Calculated properties

| Compound | Space group | Case | Method | Remark | Result |
|---|---|---|---|---|---|
| monoclinic C₄H₆N₈S₂ | P2₁/c, #14 | C monovacancy, Wyckoff 4e, x = 0.4, y = 0.07, z = 0.14 | HSE | - | ε(0/1-) − Ev 3.87 eV; Ec − ε(0/1-) 0.69 eV; ε(1-/2-) − Ev 4.09 eV; Ec − ε(1-/2-) 0.47 eV |
| Mg2(SeO3)F2 | Pnma | interstitial H | HSE | - | ε(1+/0) − Ev 3.24 eV; Ec − ε(1+/0) 3.57 eV; ε(0/1-) − Ev 3.95 eV; Ec − ε(0/1-) 2.85 eV |
| monoclinic Li₃NbO₄ | P2/c, #13 | interstitial Li | r2SCAN with HSE06 band edges | further charges may be stable | ε(1+/0) − Ev 4.38 eV; Ec − ε(1+/0) 1.10 eV |
| monoclinic C₁₁H₁₀O₃ | P2₁, #4 | F incorporated on the O sublattice, crystallographic site 2a located at 0.13, 0.5, 0.02 | r2SCAN+rVV10 with HSE06 band edges | - | ε(1+/0) − Ev 0.50 eV; Ec − ε(1+/0) 2.15 eV |
| ScAl3C3 | P63/mmc | Si on Al's site, site 2c at 1/3 2/3 0.25 | HSE | further charges may be stable | ε(1+/0) − Ev 0.74 eV; Ec − ε(1+/0) 0.00 eV |
| LaSbS2Br2 | P21/c | Sb vacancy, site 4e at 0.23 0.66 0.95 | r2SCAN+rVV10 with HSE06 band edges | - | ε(1+/1-) − Ev 0.94 eV; Ec − ε(1+/1-) 2.04 eV; ε(1-/3-) − Ev 2.14 eV; Ec − ε(1-/3-) 0.85 eV |
| cubic C₃O₉Y₂ | I2₁3, #199 | O monovacancy | DD-RSH-CAM | - | ε(2+/1+) − Ev 4.53 eV; Ec − ε(2+/1+) 5.92 eV; ε(1+/0) − Ev 5.23 eV; Ec − ε(1+/0) 5.23 eV; ε(0/1-) − Ev 8.80 eV; Ec − ε(0/1-) 1.66 eV |
| ordered Hf₀.₅Zr₀.₅O₂ | Pc, #7 | H–W defect pair (Hᵢ–W_{Hf}), long-range-ordered alloy | PBE0 | - | ε(3+/2+) − Ev 3.28 eV; ε(2+/1+) − Ev 3.60 eV; ε(1+/0) − Ev 4.19 eV; ε(0/1-) − Ev 4.52 eV; ε(1-/2-) − Ev 5.01 eV |
| monoclinic C₁₀Cl₈ | P2₁/c, #14 | C monovacancy, Wyckoff 4e, x = 0.34, y = 0.06, z = 0.3 | r2SCAN+rVV10 with HSE06 band edges | - | ε(0/1-) − Ev 1.27 eV; Ec − ε(0/1-) 1.64 eV |
| tetragonal NaRbS | P4/nmm, #129 | P incorporated on the S sublattice | HSE | - | ε(2+/1+) − Ev 0.32 eV; Ec − ε(2+/1+) 3.14 eV; ε(1+/0) − Ev 0.61 eV; Ec − ε(1+/0) 2.85 eV; ε(0/1-) − Ev 2.02 eV; Ec − ε(0/1-) 1.45 eV |
| alpha-Al₂O₃ | R-3c, #167 | vacancy–Mg defect pair (V_{Al}–Mg_{Al}) | r²SCAN | Mg_Al–v_Al can rearrange into a lower defect | ε(1-/2-) − Ev 1.08 eV; ε(2-/3-) − Ev 1.25 eV |
| melt-quenched amorphous Zr₁₈.₁₈Al₁₈.₁₈O₆₃.₆₄ (at.%) | - | S incorporated on the O site, averaged over sites | HSE | this method failed its lab check; a learned potential made the glass; the carrier often lies away from the defect | ε(0/1-) − Ev 4.59 eV; Ec − ε(0/1-) 0.68 eV |
| SrSnV2O8 | C2/c | interstitial H | r2SCAN with HSE06 band edges | - | ε(1+/0) − Ev 3.59 eV; Ec − ε(1+/0) 1.27 eV |
| wurtzite AlN | - | Y–Ga defect pair (Y_{Al}–Ga_{Al}) | PBE0 | - | ε(1+/0) − Ev 0.50 eV |
| orthorhombic HfS₃Sn | Pnma, #62 | interstitial H atom | DD-RSH-CAM | - | ε(1+/1-) − Ev 1.45 eV; Ec − ε(1+/1-) 0.37 eV |
| monoclinic ZrO2 | P21/c | Cl on O's site next to Y on Zr's site | HSE | the host may rearrange around Cl_O–Y_Zr(+2) | ε(4+/2+) − Ev 0.34 eV; Ec − ε(4+/2+) 4.86 eV; ε(2+/0) − Ev 0.74 eV; Ec − ε(2+/0) 4.47 eV |